{"compound": "Ti₃Sr₂O₈", "space_group": "C2/m", "system": "chlorine replacing oxygen, 4i site at (0.4, 0, 0.53), under the growth conditions most favorable for the defect", "method": "r²SCAN with HSE06 band edges", "remark": "further charges may be stable", "defect formation energy ΔH_D,q (q = +1, E_F = E_V) [eV]": -2.65}
{"compound": "Zn₄Se₃S", "space_group": "R3m", "system": "fluorine replacing selenium, Wyckoff site 3a, (x, y, z) = (0, 0, 0.81), atomic chemical potentials minimizing the defect formation energy", "method": "r²SCAN with HSE06 band edges", "defect formation energy ΔH_D,q (q = +1, E_F = E_V) [eV]": -0.14, "defect formation energy ΔH_D,q (q = -1, E_F = E_V) [eV]": 3.67}
{"compound": "VZnAgO₄", "space_group": "I4̄", "system": "antisite zinc on the silver sublattice, at the chemical potentials of the host's decomposition phases", "method": "r²SCAN with HSE06 band edges", "remark": "further charges may be stable", "defect formation energy ΔH_D,q (q = +1, E_F = E_V) [eV]": -0.93, "defect formation energy ΔH_D,q (q = 0, E_F = E_V) [eV]": 1.90}
{"compound": "Sr₂Ge₃O₈", "space_group": "C2/m", "system": "interstitial hydrogen, growth conditions giving the lowest defect formation energy", "method": "r²SCAN with HSE06 band edges", "defect formation energy ΔH_D,q (q = +1, E_F = E_V) [eV]": -1.96, "defect formation energy ΔH_D,q (q = -1, E_F = E_V) [eV]": 5.64}